As1 Co1 S1 (Pmn21) by r2SCAN meta-GGA => mean phonon frequency ⟨ω⟩ for Co atoms 264 cm⁻¹, mean phonon frequency ⟨ω⟩ for As atoms 214 cm⁻¹, mean phonon frequency ⟨ω⟩ for S atoms 322 cm⁻¹